Compound & Symmetry & Theory & μ₀M_spin [T] & measured \\
\hline
Cr$_3$Co$_5$ & Cmmm & r2SCAN+SOC & 0.59 & - \\
Mg$_2$CoRh$_5$B$_2$ & P4/mbm & r2SCAN+SOC & 0.29 & - \\
TaMnNi4 & F-43m & r2SCAN+SOC & 0.73 & - \\
Mn2Co3Ge & Cmmm & r2SCAN+SOC & 1.57 & - \\
NiPd2Cu2 & C2/m & r2SCAN+SOC & 0.18 & - \\
Ti3In & Pm-3m & r2SCAN+SOC & 0.73 & - \\
AlCr5Se8 & F-43m & r2SCAN+SOC & 0.67 & - \\
VHBr$_4$ & C2/c & r2SCAN+SOC & 0.14 & - \\
MnNi$_9$Cu$_2$ & P4/mmm & r2SCAN+SOC & 0.81 & - \\
MnNiRhSn & I$\bar{4}$m2 & r2SCAN+SOC & 0.95 & MnNiRhSn (L2_1 Heusler, Fm-3m): saturation moment per atom = 1.01 μB \\
FeNi$_5$ & Cmmm & r2SCAN+SOC & 1.20 & - \\
FeNi$_2$Rh & I4/mmm & r2SCAN+SOC & 1.35 & - \\
V2WCo9 & R3m & r2SCAN+SOC & 0.42 & - \\
Zr$_4$CrZn$_3$ & P4/mmm & r2SCAN+SOC & 0.12 & - \\
CsK$_2$V$_3$F$_{12}$ & P$\bar{1}$ & r2SCAN+SOC & 0.23 & - \\